According to r2SCAN meta-GGA, VBe2C2 in P6_3/mmc (remark: the magnetic order is undecided) has a magnetic moment of 0.79 μB per formula unit.

At the r²SCAN+rVV10 level, Li5IrPd4In6 in F-43m shows a magnetic moment per formula unit of 0.00 μB.

According to r2SCAN meta-GGA, CsGaS2-mC16 has a net moment of 0.00 μB/formula unit.

At the r2SCAN meta-GGA level, Ca2(Se2O5)(SeO3) in P-1 shows a net magnetic moment of 0.00 μB per formula unit.

At the r²SCAN+rVV10 level, SeO2 in Pbcm shows a net magnetic moment of 0.00 μB per formula unit.

According to DFT (PBEsol), Sc2Mn2CoAl in C2/m (remark: another spin order may be lower) has a magnetic moment of 1.75 μB/formula unit.

According to r²SCAN+U, Ca2Fe2O5 in Pbam has a magnetic moment per formula unit of 0.00 μB.

At the r2SCAN meta-GGA level, Rb2Pt3S4 in Fddd shows a magnetic moment of 0.00 μB/formula unit.

According to r²SCAN+U+rVV10, Cu3(SeO3)2Br2 in C2/m has a net magnetisation per formula unit of 0.00 Bohr magnetons.

At the DFT (PBEsol) level, MnFeZn2 in Fm-3m (remark: another spin order may be lower) shows a net moment per formula unit of 4.51 μB.

According to r²SCAN+rVV10, Ga2GeSiSe2 in R3m has a net magnetisation per formula unit of 0.00 Bohr magnetons.

According to r2SCAN meta-GGA, Zr4RhCu in I422 has a magnetic moment of 0.00 μB per formula unit.

At the r2SCAN meta-GGA level, Ba3AgS3Cl in R3m shows a net magnetic moment of 0.00 μB per formula unit.

At the HSE06+D3 level, InSbTe3 in Pnma shows a net moment of 0.00 μB/formula unit.

At the PBE+U level, NaFeMnO4 in Imma (remark: another spin order may be lower) shows a magnetic moment of 2.00 μB/formula unit.

According to r2SCAN meta-GGA, Tm3Pt in Pnma (remark: 4f moments left out; the magnetic order is undecided) has a net magnetic moment of 0.4 μB per formula unit.

According to revTPSS, CeB6 in Pm-3m (remark: in its own antiferromagnetic order) has a magnetic moment per formula unit of 0.00 μB.

At the r2SCAN meta-GGA level, W4CoSi in I422 shows a total magnetic moment per formula unit of 0.77 μB.

According to r²SCAN+U, Fe7O10 in C2/m has a net magnetic moment of 0.00 μB per formula unit.

At the r²SCAN+U level, Ni2FeOF5 in P-42_1m shows a magnetic moment of 0.00 μB per formula unit.

At the r2SCAN meta-GGA level, Sr4TiN4 in P-1 shows a total magnetic moment of 0.00 μB per formula unit.

At the r2SCAN meta-GGA level, YMn2Al2C in P4/mmm shows a net moment per formula unit of 0.00 μB.

According to r2SCAN meta-GGA, LiTlNbF6 in P-31c has a net magnetic moment of 1.00 μB per formula unit.

According to r2SCAN meta-GGA, PaUTi in P6_3/mmc has a total spin moment per formula unit of 0.00 μB.

According to r2SCAN meta-GGA, Co3Ni3P2S in P-62m (remark: the magnetic order is undecided) has a total spin moment per formula unit of 0.00 μB.

At the r²SCAN+rVV10 level, ZnHCl in P2_12_12_1 shows a total spin moment of 0.00 μB per formula unit.

According to HSE06 hybrid DFT, Cs2FeF5 in P4/mmm has a total spin moment per formula unit of 0.00 μB.

At the r2SCAN meta-GGA level, NaBi7Cu7TcO8Se8 in Pm (remark: the magnetic order is undecided) shows a net magnetic moment of 4.00 μB/formula unit.

According to r²SCAN+rVV10, Ni2ZnB in C2/m has a total magnetic moment of 0.00 μB per formula unit.

According to r2SCAN meta-GGA, Mn4PdAu in P4/mmm has a net magnetisation per formula unit of 0.00 Bohr magnetons.

At the rev-vdW-DF2 level, Hf2VS4Te2 in C2/m (remark: another spin order may be lower) shows a net moment of 1.50 μB/formula unit.

At the AM05 level, Mn6Zn2BN in P4/mmm (remark: another spin order may be lower) shows a total magnetic moment of 13.97 μB per formula unit.